Simulation summary

[vdW-DF3-opt2] WSi (space group P4/nmm): volume of the unit cell (Z = 2) = 56.51 Å³, volume per atom = 14.13 Å³